{"formula": "orthorhombic Ca3Mg", "sg": "Cmcm, #63", "xc": "r²SCAN", "volume of the unit cell (16 atoms) [Å³]": 612.2}
{"formula": "wurtzite InSb", "xc": "PET-OMat-S (machine-learned potential)", "volume of the unit cell [Å³]": 146.1, "number of atoms in the cell": 4}
{"formula": "hexagonal Ti2MoB6", "sg": "P6/mmm, #191", "xc": "r²SCAN", "volume of the unit cell [Å³]": 76.77, "number of formula units Z": 1}
{"formula": "cubic ScPtBi", "sg": "F-43m, #216", "xc": "PW91", "volume of the unit cell [Å³]": 280.4, "number of formula units Z": 4}
{"formula": "tetragonal Na2MgSiS4", "sg": "I-42m, #121", "xc": "r2SCAN+rVV10", "volume of the unit cell (Z = 2) [Å³]": 314.9}
{"formula": "monoclinic Hf3ZrSb2", "sg": "C2/m, #12", "xc": "PBEsol", "volume of the unit cell [Å³]": 258.2, "number of formula units Z": 2, "volume per atom [Å³]": 21.52}
{"formula": "BaSrLaRuO6", "sg": "R3", "xc": "PBE", "volume of the unit cell (hexagonal axes, 30 atoms) [Å³]": 467.5}
{"formula": "Sr2Sc2Ag2Te3Se3", "sg": "Amm2", "xc": "PBEsol", "volume of the unit cell (24 atoms) [Å³]": 615.5}
{"formula": "tetragonal Cu2SiPAs", "sg": "P4mm, #99", "xc": "PET-OMat-S (machine-learned potential)", "volume of the unit cell (Z = 1) [Å³]": 81.79}
{"formula": "trigonal Y2CH2", "sg": "P-3m1, #164", "xc": "r²SCAN", "volume of the unit cell [Å³]": 69.85, "number of formula units Z": 1, "volume per atom [Å³]": 13.97}
{"formula": "tetragonal LaCoGa6", "sg": "P4/mmm, #123", "xc": "r²SCAN", "volume of the unit cell [Å³]": 143.3, "number of formula units Z": 1, "volume per atom [Å³]": 17.91}
{"formula": "K3LaCe2Se6", "sg": "C2/m", "xc": "r2SCAN+rVV10", "volume of the unit cell (24 atoms) [Å³]": 752.6}
{"formula": "rhombohedral La2Sc3In2N7", "sg": "R3m, #160", "xc": "PBEsol", "volume of the unit cell (hexagonal axes) [Å³]": 560.3, "number of formula units Z": 3}
{"formula": "monoclinic PbHfO3", "sg": "Cm, #8", "xc": "r²SCAN", "volume of the unit cell [Å³]": 285.4, "number of atoms in the cell": 20}
{"formula": "trigonal BaMgSbH", "sg": "P3m1, #156", "xc": "r²SCAN", "volume of the unit cell (Z = 1) [Å³]": 103.2, "volume per atom [Å³]": 25.79}
{"formula": "monoclinic MoP3O9", "sg": "Cc, #9", "xc": "r2SCAN+U", "volume of the unit cell (Z = 12) [Å³]": 2047}
{"formula": "monoclinic Ba2ThAg2Se5", "sg": "C2/m, #12", "xc": "PET-OMat-S (machine-learned potential)", "volume of the unit cell [Å³]": 595.1, "number of formula units Z": 2}
{"formula": "hexagonal Sr2CaPd3P3", "sg": "P-62m, #189", "xc": "r²SCAN", "volume of the unit cell [Å³]": 192.2, "number of atoms in the cell": 9}
{"formula": "orthorhombic CsVW2O9", "sg": "Cccm, #66", "xc": "PBE+U", "volume of the unit cell (Z = 4) [Å³]": 732.7}
{"formula": "monoclinic As4S4", "sg": "C2/c, #15", "xc": "r2SCAN+D4", "volume of the unit cell (Z = 4) [Å³]": 813.1}
{"formula": "LiNbO3-type LiTaO3", "xc": "HSE06", "volume of the unit cell (hexagonal axes, Z = 6) [Å³]": 315.4}
{"formula": "HfZrO4", "sg": "I-4m2, #119", "xc": "MACE-MPA-0 (machine-learned potential)", "volume of the unit cell (12 atoms) [Å³]": 175.6, "volume per atom [Å³]": 14.63}
{"formula": "rhombohedral Cu2Cr3TaS8", "sg": "R-3m, #166", "xc": "HSE06", "remark": "not the ground state", "volume of the unit cell (hexagonal axes, 42 atoms) [Å³]": 746.6, "volume per atom [Å³]": 17.78}
{"formula": "tetragonal Ag2CuSnSe4", "sg": "I-4, #82", "xc": "PBEsol", "volume of the unit cell (Z = 2) [Å³]": 396.2}
{"formula": "AlB2N2P", "sg": "Cm", "xc": "rVV10", "volume of the unit cell [Å³]": 164.8, "number of atoms in the cell": 12}
{"formula": "triclinic LiSr5Ag5Mn(AsO4)6", "sg": "P1, #1", "xc": "r²SCAN", "volume of the unit cell (42 atoms) [Å³]": 608.2, "volume per atom [Å³]": 14.48}
{"formula": "ScNi3B2", "sg": "P6/mmm", "xc": "PBEsol", "volume of the unit cell [Å³]": 61.12, "number of atoms in the cell": 6, "volume per atom [Å³]": 10.19}
{"formula": "tetragonal ZrIrAs", "sg": "P4/nmm, #129", "xc": "HISS", "volume of the unit cell [Å³]": 117.5, "number of formula units Z": 2}
{"formula": "tetragonal NaBF4", "sg": "I-4, #82", "xc": "r²SCAN", "volume of the unit cell (12 atoms) [Å³]": 146.8}
{"formula": "orthorhombic MnFe5PtCo", "sg": "Amm2, #38", "xc": "PBEsol", "volume of the unit cell (16 atoms) [Å³]": 189.0}
{"formula": "CoNbO4", "sg": "I41md", "xc": "r²SCAN", "volume of the unit cell [Å³]": 245.0, "number of formula units Z": 4}
{"formula": "Sr2ZrSnO6", "sg": "P4/m", "xc": "PBE", "volume of the unit cell (10 atoms) [Å³]": 140.2}